DFT results

Task: estimate the DFT (r2SCAN) result for the Ba-Mg-Zn compound Ba2Mg3Zn in R-3m.
Answer: avg. Bader charge (Ba) 0.94 e, avg. Bader charge (Mg) -0.15 e and avg. Bader charge (Zn) -1.44 e

Q: What does DFT (r2SCAN) give for YNb2Mn9 in C2/m?
A: The avg. Bader charge (Y) is 1.58 e, the avg. Bader charge (Nb) is 0.60 e and the avg. Bader charge (Mn) is -0.31 e.

Q: What does DFT (r2SCAN) give for CaGe3 (calcium germanide) in I4/mmm?
A: The avg. Bader charge (Ca) is 1.37 e and the avg. Bader charge (Ge) is -0.46 e.

Task: estimate the DFT (r2SCAN) result for cotunnite-type magnesium hydride.
Answer: avg. Bader charge (Mg) 1.71 e and avg. Bader charge (H) -0.85 e

Q: What does DFT (r2SCAN) give for RbSbF6 in R-3?
A: The avg. Bader charge (Rb) is 0.94 e, the avg. Bader charge (Sb) is 3.40 e and the avg. Bader charge (F) is -0.72 e.

Q: What does DFT (r2SCAN) give for Y2Nb2GeSi in P4mm?
A: The avg. Bader charge (Y) is 1.51 e, the avg. Bader charge (Nb) is 0.43 e, the avg. Bader charge (Ge) is -1.92 e and the avg. Bader charge (Si) is -1.96 e.

Task: estimate the DFT (r2SCAN) result for TbBi2O4Br in P4/mmm.
Answer: avg. Bader charge (Tb) 2.25 e, avg. Bader charge (Bi) 1.87 e, avg. Bader charge (O) -1.31 e and avg. Bader charge (Br) -0.72 e

Task: estimate the r2SCAN+rVV10 result for Ba3AsS in P2_1/m.
Answer: avg. Bader charge (Ba) 1.14 e, avg. Bader charge (As) -1.93 e and avg. Bader charge (S) -1.50 e

Q: What does DFT (r2SCAN) give for the Ca-La-Y compound CaLa2Y6 in P-1?
A: The avg. Bader charge (Ca) is 1.07 e and the avg. Bader charge (La) is -0.09 e.

Task: estimate the DFT (r2SCAN) result for the Zr-Ag compound Zr3Ag in Pm-3n.
Answer: avg. Bader charge (Zr) 0.61 e and avg. Bader charge (Ag) -1.83 e

Task: estimate the r2SCAN+rVV10 result for C8H6Br4 in P-1.
Answer: avg. Bader charge (C) -0.01 e, avg. Bader charge (H) 0.09 e and avg. Bader charge (Br) -0.11 e

Task: estimate the DFT (r2SCAN) result for AcPuN2Br in P2_1/m.
Answer: avg. Bader charge (Ac) 2.05 e, avg. Bader charge (Pu) 1.97 e, avg. Bader charge (N) -1.60 e and avg. Bader charge (Br) -0.81 e